DFT results

| crystal | space group | case | theory | result |
|---|---|---|---|---|
| Sr6TaO8 | Fm-3m | (100) surface, ending in O over Sr4O2 and, on the other side, ending in Sr2TaO4 over O | r²SCAN | mean surface excess energy per unit area 0.55 J m-2; tensile surface stress averaged over both faces and all in-plane directions 2.3 N/m |
| Y2CuGe6 | Amm2 | (011)-oriented surface, a half layer of Ge termination above Ge and Ge and, on the other side, a half layer of Ge termination above Y, Ge and Ge | r²SCAN | mean surface excess energy per unit area 0.91 J m-2; tensile surface stress averaged over both faces and all in-plane directions 1.0 N/m |
| lanthanum aluminum germanide | I41md | (112)-oriented surface, Al termination above La and, on the other side, Ge termination above La | r²SCAN | mean surface excess energy per unit area 0.93 J m-2; tensile surface stress averaged over both faces and all in-plane directions 1.0 N/m |
| CaLaSb4 | Cmmm | (110) surface, ending in CaSb2 over LaSb2 and, on the other side, ending in LaSb2 over CaSb2 | r2SCAN+rVV10 | mean surface excess energy per unit area 0.58 J m-2; tensile surface stress averaged over both faces and all in-plane directions 0.9 N/m |
| La4As3O4 | Amm2 | (013)-oriented surface, O termination above O and As and, on the other side, 2 O termination above 2 As | r²SCAN | mean surface excess energy per unit area 0.69 J m-2; tensile surface stress averaged over both faces and all in-plane directions 1.0 N/m |
| Ti3Fe2Ga3 | P-62m | (11-20) surface, ending in 2 Ti over Ga and, on the other side, ending in Ti over 2 Fe | r²SCAN | mean surface excess energy per unit area 1.74 J m-2; tensile surface stress averaged over both faces and all in-plane directions 1.2 N/m |
| Y2Ru4IrB4 | Fmmm | (111)-oriented surface, Ru termination above Y and, on the other side, Y termination above B | r²SCAN | mean surface excess energy per unit area 2.31 J m-2; tensile surface stress averaged over both faces and all in-plane directions 1.0 N/m |
| LaNb2N3 | Immm | (001)-oriented surface, a half layer of LaN termination above NbN | r²SCAN | mean surface excess energy per unit area 1.45 J m-2; tensile surface stress averaged over both faces and all in-plane directions 0.6 N/m |
| FeAl3Si2 | Pbcn | (001) surface, ending in Al over Al and Si and, on the other side, ending in Al over Si | r²SCAN | mean surface excess energy per unit area 1.43 J m-2; tensile surface stress averaged over both faces and all in-plane directions 2.2 N/m |
| MgGa2 | P63/mmc | (0001) surface, ending in Mg over Ga and, on the other side, ending in Ga over Ga | r²SCAN | mean surface excess energy per unit area 0.82 J m-2; tensile surface stress averaged over both faces and all in-plane directions 0.6 N/m |
| Ni4Ir3 | I4/mmm | (001)-oriented surface, Ni termination above Ir and Ni and, on the other side, Ni termination above Ir and Ir | r²SCAN | mean surface excess energy per unit area 2.37 J m-2; tensile surface stress averaged over both faces and all in-plane directions 0.1 N/m |
| Ca2NiWO6 | P21/c | (001)-oriented surface, Ca2O2 termination above 2 O and, on the other side, 2 O termination above NiW | r2SCAN+U | mean surface excess energy per unit area 1.38 J m-2; filled surface-state position with respect to the VB maximum 0.54 eV; tensile surface stress averaged over both faces and all in-plane directions 1.1 N/m |
| Ag3Sn | Imm2 | (011) surface, ending in Sn over Ag and, on the other side, ending in Ag over Ag and Ag | r²SCAN | mean surface excess energy per unit area 0.72 J m-2; tensile surface stress averaged over both faces and all in-plane directions 1.4 N/m |
| P2Te2O9 | Cc | (001) surface, ending in half a plane of Te over O and, on the other side, ending in half a plane of Te over 2 O | r²SCAN | mean surface excess energy per unit area 0.87 J m-2; tensile surface stress averaged over both faces and all in-plane directions -0.2 N/m |
| tetragonal SrTiO3 | I4/mcm | (001) surface, ending in SrO over TiO2 and, on the other side, ending in TiO2 over SrO | r²SCAN | mean surface excess energy per unit area 1.25 J m-2; filled surface-state position with respect to the VB maximum 1.11 eV; unoccupied surface-state position below the conduction band edge 0.20 eV; tensile surface stress averaged over both faces and all in-plane directions 1.8 N/m |
| Fe2Al3Si | Fd-3m | (100) surface, ending in half a plane of Al over Al | r²SCAN | mean surface excess energy per unit area 1.78 J m-2; tensile surface stress averaged over both faces and all in-plane directions 1.0 N/m |
| YCo2Si | Cmcm | (010)-oriented surface, a half layer of Y termination above Co and, on the other side, a half layer of Y termination above Si | r²SCAN | mean surface excess energy per unit area 1.92 J m-2; tensile surface stress averaged over both faces and all in-plane directions 0.9 N/m |
| Ta3S5 | P1 | (1-13)-oriented surface, 2 S (out of 5 S) termination above 5 Ta and, on the other side, 3 S (out of 5 S) termination above TaS5, pattern: 1 of 2 that end so | r²SCAN | mean surface excess energy per unit area 1.05 J m-2; tensile surface stress averaged over both faces and all in-plane directions 1.1 N/m |
| Rh3IrGe4 | Pm | (001)-oriented surface, Ge termination above Rh and Ir and, on the other side, Ge termination above Rh, Rh, Ge, Ge and Ir | r²SCAN | mean surface excess energy per unit area 1.68 J m-2; tensile surface stress averaged over both faces and all in-plane directions -0.7 N/m |
| MgScRhO4 | Imma | (001)-oriented surface, a half layer of Mg termination above Sc2O4 and, on the other side, a half layer of Mg termination above Rh2O4 | r²SCAN | mean surface excess energy per unit area 1.54 J m-2; filled surface-state position with respect to the VB maximum 0.34 eV; unoccupied surface-state position below the conduction band edge 0.29 eV; tensile surface stress averaged over both faces and all in-plane directions 1.0 N/m |
| Zr5GaSn3 | P63/mcm | (0001) surface, ending in Zr3Sn3 over Zr2Ga and, on the other side, ending in Zr2Ga over Zr3Sn3 | r²SCAN | mean surface excess energy per unit area 1.73 J m-2; tensile surface stress averaged over both faces and all in-plane directions 1.5 N/m |
| B2AsP | I-42d | (101)-oriented surface, As termination above B and, on the other side, B termination above As | r²SCAN | mean surface excess energy per unit area 2.27 J m-2; tensile surface stress averaged over both faces and all in-plane directions 3.4 N/m |
| MnRh5Al4 | P4/mmm | (001)-oriented surface, Mn termination above Rh and, on the other side, Rh termination above Al | r²SCAN | mean surface excess energy per unit area 2.24 J m-2; tensile surface stress averaged over both faces and all in-plane directions 1.8 N/m |
| CaTaRh2 | P4/mmm | (100)-oriented surface, CaTa termination above 2 Rh and, on the other side, 2 Rh termination above CaTa | r²SCAN | mean surface excess energy per unit area 1.98 J m-2; tensile surface stress averaged over both faces and all in-plane directions 0.1 N/m |
| Y4Ag3Au | P4/mmm | (100)-oriented surface, Ag2Au (out of Ag3Au) termination above 4 Y and, on the other side, Ag (out of Ag3Au) termination above 4 Y | r²SCAN | mean surface excess energy per unit area 1.33 J m-2; tensile surface stress averaged over both faces and all in-plane directions 0.6 N/m |
| NaVS2 | R3m | (10-11) surface, ending in S over V and, on the other side, ending in S over Na and V | r²SCAN | mean surface excess energy per unit area 0.67 J m-2; tensile surface stress averaged over both faces and all in-plane directions 0.8 N/m |
| Cu2CdO4 | I41/a | (211) surface, ending in O over CdO and, on the other side, ending in Cu over O | r²SCAN | mean surface excess energy per unit area 1.35 J m-2; tensile surface stress averaged over both faces and all in-plane directions 1.6 N/m |
| Sc8As4S3 | C2/m | (010)-oriented surface, Sc4As2S2 termination above Sc4As2S and, on the other side, Sc4As2S termination above Sc4As2S2 | r²SCAN | mean surface excess energy per unit area 0.69 J m-2; tensile surface stress averaged over both faces and all in-plane directions 1.7 N/m |
| YZr3Ir2 | Pmc21 | (011)-oriented surface, ZrIr termination above Y and, on the other side, YZrIr termination above Zr | r²SCAN | mean surface excess energy per unit area 1.73 J m-2; tensile surface stress averaged over both faces and all in-plane directions 2.0 N/m |
| antiperovskite Sr3BiN | - | (210)-oriented surface, Sr2N termination above SrBi and, on the other side, SrBi termination above Sr2N | r2SCAN+rVV10 | mean surface excess energy per unit area 1.03 J m-2; tensile surface stress averaged over both faces and all in-plane directions 0.5 N/m |
| C40 vanadium disilicide | P6222 | (10-10)-oriented surface, V termination above 2 Si and, on the other side, 2 Si termination above Si | r²SCAN | mean surface excess energy per unit area 2.36 J m-2; tensile surface stress averaged over both faces and all in-plane directions 1.4 N/m |
| Cr5Ge3 | I4/mcm | (101) surface, ending in half a plane of Cr over Cr and Ge and, on the other side, ending in half a plane of Cr over Ge | r²SCAN | mean surface excess energy per unit area 1.09 J m-2; tensile surface stress averaged over both faces and all in-plane directions 0.9 N/m |